cesium lutetium tungsten oxide CsLuW$_{2}$O$_{8}$ in P2/c
functional: r²SCAN
maximum polar-mode LO frequency ω$_{LO}$: 978 cm⁻¹